First-principles data

r²SCAN run on RbAu3Ga2 (Pnma) finished: principal component of the electric field gradient at the rubidium site = -4.03 ×10²¹ V/m², (V_xx − V_yy)/V_zz at the Rb site = 0.03, abs(C_Q) for Rb = 13.0 MHz, maximum rubidium nuclear quadrupole resonance (NQR) frequency = 6.50 MHz, principal component of the electric field gradient at the gallium site = -3.20 ×10²¹ V/m², (V_xx − V_yy)/V_zz at the Ga site = 0.67
r²SCAN run on AgCuPt2 (R-3m, No. 166) finished: principal component of the electric field gradient at the copper site = -2.74 ×10²¹ V/m², (V_xx − V_yy)/V_zz at the Cu site = 0.00, abs(C_Q) for Cu = 14.6 MHz, maximum copper nuclear quadrupole resonance (NQR) frequency = 7.29 MHz, principal component of the electric field gradient at the silver site = -4.45 ×10²¹ V/m², (V_xx − V_yy)/V_zz at the Ag site = 0.00
r²SCAN run on Sn3IrY (I4mm, No. 107) finished: principal component of the electric field gradient at the yttrium site = -0.54 ×10²¹ V/m², (V_xx − V_yy)/V_zz at the Y site = 0.00
r²SCAN run on Bi3InPd12 (P4/mmm, No. 123) finished: principal component of the electric field gradient at the indium site = 0.07 ×10²¹ V/m², (V_xx − V_yy)/V_zz at the In site = 0.00, abs(C_Q) for In = 1.38 MHz, maximum indium nuclear quadrupole resonance (NQR) frequency = 0.230 MHz